{"compound": "CoGe4O10", "space_group": "P42/mnm", "method": "r²SCAN+U", "volume [Å³ per atom]": 9.2}
{"compound": "ScGeTe3", "space_group": "R-3", "method": "r²SCAN+D4", "volume [Å³ per atom]": 31.4}
{"compound": "C17H10ClF4N3", "space_group": "P-1", "method": "r²SCAN+rVV10", "volume [Å³ per atom]": 10.3}
{"compound": "ordered AlAs0.25Sb0.75", "space_group": "P-4m2", "system": "-2% uniaxial strain along [100]", "method": "LDA", "volume [Å³ per atom]": 26.8}